First-principles data

When Sr2MgAu3Ge4 (P-4m2) is calculated with r2SCAN, the modulus of the magnesium nuclear quadrupole coupling e²Qq/h is 3.87 MHz and the frequency of the uppermost Mg NQR line is 1.16 MHz.

When CuNi9O10 (P-1) is calculated with r2SCAN+U shifted to the HSE06 gap, the direct absorption onset at α = 1 μm⁻¹ is 3.02 eV, the theoretical energy difference ΔE (absorption onset minus band gap) is 0.20 eV, the direct absorption onset at α = 10 μm⁻¹ is 3.03 eV, the 589 nm absorption coefficient due to k-conserving transitions is 0.00 per μm and the limiting efficiency of a 0.5-micrometre-thick solar cell based on the direct absorption spectrum is 1.8 %.

When MgCrF4 (C2/c) (300 K) is calculated with r2SCAN+U, the median group velocity vg of the heat carriers in the direction of maximum thermal conductivity is 2.2 km s⁻¹ and the median phonon scattering time for heat-carrying modes in the direction of best heat conduction is 3.8 ps.

When Hg3Zn2S5 (I-4m2) (+1% uniaxial strain along [001]) is calculated with optB88-vdW, the theoretical energy gap is 0.34 eV.

When the point defect Al_Hf in hafnium oxysulfide (HfOS) (P2_13) is calculated with r2SCAN with HSE06 band edges (remark: further charges may be stable), the unpaired-spin count for q = 0 is 1 and the unpaired-spin count for q = -1 is 0.00.

We ran the study of a defect (r2SCAN, against HSE06's band edges) on P on S's site in LiAgB2S4 (I-4) and found that its energy of formation of the defect with the Fermi energy at the gap centre, in the growth limit that favours it is 1.69 eV.

When Sc5Mg4Hf (P4/mmm) is calculated with r2SCAN, the DOS at the Fermi level is 0.82 per eV per atom.

We ran r2SCAN on Sc2C3N6 (R-3c) and found that its mean atomic volume is 13.5 Å³/atom.

When SrPdAu2 (R-3m) is calculated with r2SCAN, the dNN(Pd–Au) is 2.78 Å, the dNN(Sr–Au) is 3.25 Å and the dNN(Sr–Pd) is 3.25 Å.

When LaMg6Si2 (P4/mmm) is calculated with r2SCAN, the avg. Bader vol. (La) is 24.4 Å^3, the avg. Bader vol. (Mg) is 16.6 Å^3 and the avg. Bader vol. (Si) is 36.9 Å^3.

When Pb2Cu(AsO4)2 (C2/m) is calculated with r2SCAN, the mean atomic volume is 15.8 Å³/atom.

When the point defect Te_Sb in marcasite-type ruthenium diantimonide (Pnnm) (defect formation energy minimized over growth conditions) is calculated with r2SCAN with HSE06 band edges (remark: further charges may be stable), the midgap formation energy is 0.09 eV.

We ran r2SCAN on FeZn8 (I4/mmm) and found that its maximum integrated spin magnetization within an atomic sphere is 2.59 μ_B.

When the (110) Hf5Co4Pd surface (P4/mmm) (slab thickness = 8.8 Å) is calculated with vdW-DF2, the average DOS within approximately ±0.2 eV of the Fermi level is 0.811 states/eV per atom, the spin polarization near EF is 13.45 % and the maximum local spin moment is 0.676 μ_B.

When Mg8Zn2Al (Immm) is calculated with r2SCAN, the optical reflectivity R at 450 nm is 84 %, the optical reflectivity R at 550 nm is 83 %, the optical reflectivity R at 633 nm is 82 % and the optical reflectivity R at 650 nm is 82 %.

When NiCrSe2 (P21/c) is calculated with r2SCAN+rVV10, the mean Bader charge on nickel atoms is 0.22 e, the mean Bader charge on chromium atoms is 1.09 e and the mean Bader charge on selenium atoms is -0.65 e.

When Sc3AuN (Pm-3m) is calculated with r2SCAN, the Vzz(Sc) is -6.88 ×10²¹ V/m², the asymmetry parameter of the electric field gradient at Sc is 0.00, the modulus of the scandium nuclear quadrupole coupling e²Qq/h is 36.6 MHz, the frequency of the uppermost Sc NQR line is 7.84 MHz, the Vzz(Au) is 0.00 ×10²¹ V/m² and the Vzz(N) is 0.00 ×10²¹ V/m².

When the (110) surface of Ir2CoZn (P4mm) (3.8 Å film) is calculated with HSEsol, the average DOS within approximately ±0.2 eV of the Fermi level is 0.371 states/eV per atom, the spin polarization near EF is -41.10 % and the maximum local spin moment is 2.003 μ_B.

When AgMg (110) deposited on ReB2 (10−10) (rhenium diboride type) is calculated with r2SCAN+rVV10, the interface separation energy is 3.05 J m-2, the effective work of adhesion min(W_sep, 2γ_metal) is 2.18 J m-2, the equilibrium contact angle is 0 ° and the interfacial separation is 2.01 Å.

When the point defect V_O in Ca4Bi2O (I4/mmm) is calculated with r2SCAN+rVV10 with HSE06 band edges (remark: further charges may be stable), the E_ZPL (hole capture, initial charge 0) is 0.79 eV, the structural relaxation energy after a defect of charge 0 captures a hole is 0.25 eV, the mean phonon energy ħω for hole capture at q = 0 is 30 meV, the lower bound on the electron–phonon coupling strength (Huang–Rhys S) for hole capture at defect charge 0 is 8.3, the crossing-point barrier for nonradiative multiphonon hole capture by the center in charge state 0 is 0.29 eV and the emission maximum assuming radiative hole capture by a center of charge 0 is 0.54 eV.

When LaGaOS2 (Pca2_1) (300 K) is calculated with r2SCAN, the median velocity of phonons carrying heat along the worst-conducting direction is 1.8 km s⁻¹ and the median lifetime of heat-carrying phonons along the direction of lowest thermal conductivity is 49 ps.

We ran r2SCAN+rVV10 on KCoSe2 (C2/c) and found that its density is 4.00 g/cm3, its formation energy with respect to competing phases is 88 meV per atom and its atomisation energy per atom is 3.50 eV per atom.

When the point defect O_i in delafossite LaCuO2 is calculated with r2SCAN with HSE06 band edges (remark: further charges may be stable), the unpaired-spin count for q = 0 is 2, the unpaired-spin count for q = -1 is 1 and the unpaired-spin count for q = -2 is 0.00.

We ran r2SCAN+rVV10 on KCuUSe3 (Cmcm) and found that its magnetic moment per atom is 0.33 μB/atom.

We ran HSE06 on CoMnCr2O6 (R3) and found that its theoretical energy gap is 2.62 eV.

We ran r2SCAN on AcPdGa (P-6m2) and found that its DOS at the Fermi level is 0.67 per eV per atom.

We ran r2SCAN on Cu3Au-type HfPt3 (ε_biax = -1.5% in the (001) plane) and found that its lowest ω_opt(Γ) (< 0 if imaginary) is 109.6 cm⁻¹.

When Sb2(PO4)3 (R-3) is calculated with r2SCAN, the elastic tensor component C11 is 112 GPa, the elastic tensor component C12 is 19.2 GPa, the elastic tensor component C13 is 42.5 GPa, the elastic tensor component C33 is 74.7 GPa, the elastic tensor component C44 is 54.5 GPa and the elastic tensor component C14 is -3.2 GPa.

When CsFe2P5O16 (Pc) is calculated with r2SCAN+U, the electron DOS effective mass is 28 m0, the effective density of states for electrons at T = 300 K is 3.6e+21 cm⁻³, the gap to the next-higher conduction band in the same spin channel is 0.01 eV, the hole effective mass mp* is 33 m0, the m*_DOS,h is 14 m0 and the effective density of states in the valence band at 300 K is 1.3e+21 cm⁻³.

We ran HSE06 on the (11-1) BaMnB2O5 surface (P2_1/c) (outermost layer a half-occupied layer of Ba, subsurface O, from the bulk band edges) and found that its surface electron affinity χ is -0.05 eV.

When the RbHoO2 (10-11)/Bi2S3 (100) interface is calculated with r2SCAN+rVV10 with HSE06 band edges (remark: 4f levels left out), the valence-band edge of RbHoO2 above that of Bi2S3 is -0.837 eV and the conduction-band edge of RbHoO2 above that of Bi2S3 is 2.60 eV.

When Fr2Al2As2O7 (Imm2) is calculated with r2SCAN, the mean Bader charge on francium atoms is 0.89 e, the mean Bader charge on aluminum atoms is 2.57 e, the mean Bader charge on arsenic atoms is 1.75 e and the mean Bader charge on oxygen atoms is -1.49 e.